At the DFT-r2SCAN level, Mg8Zn [I4/mmm] shows a volume of 21 Å³/atom.
According to BLYP, rhombohedral C₂MgO₆Pb [No. 148] has a bulk modulus of 77 GPa.
At the r²SCAN+rVV10 level, SrCaAuSb [F-43m] shows an elastic constant (C11) of 98.0 GPa, an elastic constant (C12) of 21.1 GPa and an elastic constant (C44) of 18.1 GPa.
According to r²SCAN+rVV10, rhombohedral Ba₃InS₆Yb [No. 167] has a mean Bader charge (Ba) of 1.49 e, a mean Bader charge (Yb) of 1.85 e, a mean Bader charge (In) of 1.39 e and a mean Bader charge (S) of -1.29 e.
At the DFT-r2SCAN level, Hg2Be2SSe3 [P3m1] shows a hole mass (harmonic mean over directions) of 0.220 m_e.
According to DFT-r2SCAN, the (110) surface of TaNi4Pd [F-43m] (ending in TaNi2Pd over 2 Ni) has a work function of 4.5 eV.
According to DFT-r2SCAN, the 99Ru Mössbauer parameters of tetragonal La₃P₈Ru₈ [No. 123] has an isomer shift against Ru metal (Ru) of -0.39 mm/s, a quadrupole coupling (Ru) of 0.43 mm/s, a field gradient Vzz (Ru) of 5.57 ×10²¹ V/m² and a field gradient's asymmetry (Ru) of 0.19.
At the PET-OMat-S (machine-learned potential) level, USiS [P4/nmm] (+2.4% biaxial strain in the (001) plane) shows an energy relative to the unstrained cell of 18.02 meV/atom and a mean in-plane stress, positive in tension of 6.038 GPa.
According to DFT-r2SCAN, tetragonal CoGa₅Zr [No. 123] has a volume of 16 Å³/atom.
According to r²SCAN and r²SCAN+rVV10, wurtzite cadmium sulfide [No. 186] has a static permittivity of 9. In the lab, CdS (P63mc) shows a static permittivity of 8.9 (hexagonal, single crystal).
According to DFT-r2SCAN, rhombohedral O₁₂SeY₆ [No. 148] (remark: without LO-TO splitting) has a top optical phonon of 660 cm-1.
At the DFT-PBEsol level, a neutral Re vacancy in ReSSe [I-4m2] (24-atom cell, from the pure elements) shows a defect formation energy of 3.1 eV.